CsFeOSe (space group #46) | r²SCAN | cell volume (Z = 4): 395.7 Å³ | volume per atom: 24.73 Å³
Ti4C3 (space group Cmmm) | PET-MAD-S 1.6 (machine-learned potential) | unit-cell volume: 162.7 Å³ | number of formula units Z: 2
K2LiAgTiS4 (space group #1) | LDA | unit cell volume (18 atoms): 399.9 Å³
Cu4OSe (space group #215) | PBEsol | cell volume V: 102.1 Å³ | number of atoms in the cell: 6
bismuth monosulfide (BiS) (space group #62) | r²SCAN+rVV10 | unit cell volume: 440.3 Å³ | number of formula units Z: 8
Y2Rh3Ir2B4 (space group #69) | r²SCAN | unit-cell volume (44 atoms): 597.5 Å³ | volume per atom: 13.58 Å³
NbRh (space group P2/m) | SCAN | unit cell volume: 93.12 Å³ | number of formula units Z: 3 | volume per atom: 15.52 Å³
VCr2B2 (space group #127) | r²SCAN | conventional cell volume (10 atoms): 91.00 Å³
CuZnAlSb2 (space group #47) | r²SCAN | volume of the unit cell (5 atoms): 106.9 Å³
Au2CuZn4 (space group #166) | PET-MAD-S 1.6 (machine-learned potential) | unit cell volume (hexagonal axes, Z = 3): 333.2 Å³
OH2BrCl3 (space group #8) | r²SCAN | volume of the conventional unit cell: 341.2 Å³ | number of atoms in the cell: 14
Ag11Sb3 (space group #38) | r²SCAN | cell volume V: 534.0 Å³ | number of formula units Z: 2